Computed values

At the Boltzmann equation in PET-MAD, on a structure that the potential relaxed and DFT didn't level, the calcium magnesium gold arsenide Ca<sub>3</sub>Mg<sub>2</sub>Au<sub>2</sub>As<sub>4</sub> in P-3m1 (temperature: 300) shows a Tr(κ<sub>L</sub>)/3 at room temperature (BTE, ML interatomic potential) of 1.31 W/m·K, a κ<sub>L</sub> along the highest-κ<sub>L</sub> direction (BTE, MLIP, 300 K) of 1.72 W/m·K, a Boltzmann-transport lattice thermal conductivity κ<sub>l</sub> along the poorest-conducting direction at room temperature from a machine-learned force field of 0.48 W/m·K, a ratio of maximum to minimum directional lattice thermal conductivity at room temperature from the Boltzmann transport equation with a machine learning interatomic potential of 3.61, a Tr(κ<sub>L</sub>)/3 of the isotope-pure crystal at room temperature from the phonon Boltzmann equation with an ML interatomic potential of 1.32 W/m·K and a phonon ⟨Γ/ω⟩ at room temperature (MLIP, BTE) of 3.3 %.
According to Boltzmann equation in PET-MAD (on a structure that the potential relaxed and DFT didn't), the strontium mercury sulfide SrHgS<sub>2</sub> in C2/m (temperature: 300) has a Tr(κ<sub>L</sub>)/3 at room temperature (BTE, ML interatomic potential) of 3.90 W/m·K, a κ<sub>L</sub> along the highest-κ<sub>L</sub> direction (BTE, MLIP, 300 K) of 6.70 W/m·K, a Boltzmann-transport lattice thermal conductivity κ<sub>l</sub> along the poorest-conducting direction at room temperature from a machine-learned force field of 1.50 W/m·K, a ratio of maximum to minimum directional lattice thermal conductivity at room temperature from the Boltzmann transport equation with a machine learning interatomic potential of 4.59, a Tr(κ<sub>L</sub>)/3 of the isotope-pure crystal at room temperature from the phonon Boltzmann equation with an ML interatomic potential of 3.90 W/m·K and a phonon ⟨Γ/ω⟩ at room temperature (MLIP, BTE) of 2.2 %.